Calculated properties

With rev-vdW-DF2, we obtain for Bi2Ge3Se6 (R-3m) a cell volume (hexagonal axes, Z = 3) of 840.2 Å³.
With DFT-PBEsol, we obtain for CdGa₄P₄Se (R3m) a cell volume (hexagonal axes, 30 atoms) of 642.7 Å³ and a volume per atom of 21.42 Å³.
Calculations on GaAlN₂ (P3m1) with MACE-MPA-0+D3(BJ) (machine-learned potential) yield a cell volume of 43.82 Å³ and a number of formula units Z of 1.
With PET-OMAD-S (machine-learned potential), we obtain for GaAl₂PSb₂ (Cm) a cell volume of 307.8 Å³ and a number of atoms in the cell of 12.
With SCAN+rVV10, we obtain for SrRhO6At (P312) a cell volume of 131.9 Å³ and a number of formula units Z of 1.
With DFT-r2SCAN, we obtain for LaAgZn2 (Pnma) a cell volume (16 atoms) of 333.2 Å³.
With DFT-r2SCAN, we obtain for YScGaSbO₇ (Imma) a cell volume of 506.4 Å³, a number of atoms in the cell of 44 and a volume per atom of 11.51 Å³.
With PET-OMat-S (machine-learned potential), we obtain for InAl3N2As2 (P3m1) a cell volume of 144.0 Å³ and a number of formula units Z of 1.
With DFT-r2SCAN, we obtain for Zr6VBi2 (P-62m) a cell volume of 205.7 Å³ and a number of formula units Z of 1.
Calculations on plumbous oxide (Fm-3m) with DFT (LDA) yield a cell volume (Z = 4) of 134.4 Å³.
With MACE-MPA-0+D3(BJ) (machine-learned potential), we obtain for MgZnO₂ (Pmma) a cell volume of 90.37 Å³ and a number of formula units Z of 2.
With DFT-PBE, we obtain for MgZnSe2 (P63mc) a cell volume of 202.0 Å³ and a number of formula units Z of 2.